First-principles data

Calculations on Mg2Zn2TeSe3 (R3m) with PBE yield a unit cell volume (hexagonal axes) of 664.5 Å³ and a number of formula units Z of 3.
With r2SCAN, we obtain for half-Heusler RhSbZr a volume of the unit cell (Z = 4) of 249.6 Å³.
Calculations on AgCuAl3 (P3m1) with PBEsol yield a volume of the conventional unit cell of 79.99 Å³, a number of formula units Z of 1 and a volume per atom of 16.00 Å³.
With r2SCAN, we obtain for rhombohedral CoCr2O6Sn (R3, no. 146) a unit cell volume (hexagonal axes) of 312.7 Å³ and a number of atoms in the cell of 30.
With PBEsol, we obtain for monoclinic C2TaTi (P2/m, no. 10) a volume of the unit cell of 125.4 Å³ and a number of formula units Z of 3.
With r2SCAN, we obtain for monoclinic BeNbO4Rb (P21, no. 4) a unit-cell volume (28 atoms) of 429.2 Å³ and a volume per atom of 15.33 Å³.
Calculations on orthorhombic AgSbSnTe3 (Imm2, no. 44) with r2SCAN+rVV10 yield a cell volume V of 348.1 Å³ and a number of formula units Z of 2.
Calculations on FeCo2Ni (Pmmm) with PBEsol yield a cell volume of 42.42 Å³, a number of formula units Z of 1 and a volume per atom of 10.60 Å³.
Calculations on MnCoNi6 (Fm-3m) with r2SCAN yield a cell volume (Z = 4) of 348.5 Å³ and a volume per atom of 10.89 Å³.
With vdW-DF, we obtain for orthorhombic BN2Sb (Pmma, no. 51) a cell volume of 116.2 Å³ and a number of atoms in the cell of 8.
With PET-OMat-S (machine-learned potential), we obtain for CaF2 (Fm-3m) a conventional cell volume of 167.9 Å³, a number of atoms in the cell of 12 and a volume per atom of 13.99 Å³.
Calculations on K8NaLi3Sb4 (Imm2) with r2SCAN yield a cell volume of 1123 Å³ and a number of atoms in the cell of 32.
Calculations on hexagonal B2Ti with LDA yield a unit cell volume of 24.59 Å³ and a number of atoms in the cell of 3.
Calculations on K2PdO2 (Immm) with PBEsol yield a unit-cell volume of 158.8 Å³ and a number of formula units Z of 2.
Calculations on cubic Mn2NiSe4 (Fd-3m, no. 227) with r2SCAN yield a conventional cell volume of 1122 Å³ and a number of formula units Z of 8.
With r2SCAN, we obtain for Fe2Ni5Al (P4/mmm) a cell volume (Z = 1) of 88.72 Å³.
Calculations on rhombohedral Ba5OS4 (R-3m, no. 166) with r2SCAN yield a unit cell volume (hexagonal axes) of 912.9 Å³ and a number of formula units Z of 3.
With PBEsol, we obtain for orthorhombic Al3CoRu2 (Cmmm, no. 65) a cell volume V (Z = 2) of 151.5 Å³.
Calculations on BiAl(BO3)2 (C2) with r2SCAN yield a unit cell volume of 269.2 Å³, a number of atoms in the cell of 20 and a volume per atom of 13.46 Å³.
Calculations on rhombohedral Cd3Cl8Na2 (R-3m, no. 166) with r2SCAN+rVV10 yield a unit cell volume (hexagonal axes) of 985.9 Å³ and a number of formula units Z of 3.
Calculations on tetragonal BiRh4Zn3 (I4/mmm, no. 139) with PET-MAD-S 1.6 (machine-learned potential) yield a volume of the unit cell (16 atoms) of 234.7 Å³ and a volume per atom of 14.67 Å³.
With SG4, we obtain for rhombohedral AsLi2Na (R3m, no. 160) a unit cell volume (hexagonal axes, 12 atoms) of 246.8 Å³.
Calculations on tetragonal CsLi2RbTe2 (P4mm, no. 99) with OFR2 yield a cell volume V (6 atoms) of 195.3 Å³.
Calculations on tetragonal Pb3SSnTe3 (P4/mmm, no. 123) with PBEsol yield a volume of the conventional unit cell (Z = 1) of 247.7 Å³ and a volume per atom of 30.97 Å³.
Calculations on tetragonal Ag5AuHf4Pd2 (I4mm, no. 107) with optPBE-vdW yield a unit cell volume (Z = 2) of 442.1 Å³.
With r2SCAN0, we obtain for B1 AgCl a unit-cell volume of 172.0 Å³, a number of formula units Z of 4 and a volume per atom of 21.50 Å³.
Calculations on tetragonal GeSiW (P4/mmm, no. 123) with PBEsol yield a unit-cell volume of 85.02 Å³ and a number of atoms in the cell of 6.
Calculations on hexagonal MoS (P63/mmc, no. 194) with optB88-vdW yield a volume of the unit cell of 59.75 Å³ and a number of atoms in the cell of 4.
With HSE06, we obtain for BaMgAg2Al (Imm2) a volume of the unit cell (10 atoms) of 257.4 Å³.
With r2SCAN+rVV10, we obtain for TlYSe2 (R-3m) a cell volume (hexagonal axes) of 342.7 Å³, a number of formula units Z of 3 and a volume per atom of 28.56 Å³.
With r2SCAN, we obtain for monoclinic BFe4 (P21/c, no. 14) a volume of the conventional unit cell (20 atoms) of 207.8 Å³.
Calculations on CdHg3Zn2O6 (P3m1) with PBEsol yield a volume of the unit cell (Z = 1) of 181.5 Å³.